Computed values

* PdPtS2 (Pmmm): DFT (r2SCAN) B/G 4.43, v_l 4.49 km s⁻¹, transverse elastic wave velocity v_t 1.87 km s⁻¹, mean sound speed 2.12 km s⁻¹, T_D 237 K, glass limit of κ_lat 0.65 W/mK